{"formula": "(ClO2)PF6", "sg": "C2/c", "xc": "HSE06", "calculated band gap [eV]": 3.7}
{"formula": "BaGe2P2", "sg": "P42mc, no. 105", "xc": "G0W0 with spin-orbit coupling", "calculated band gap [eV]": 1.3}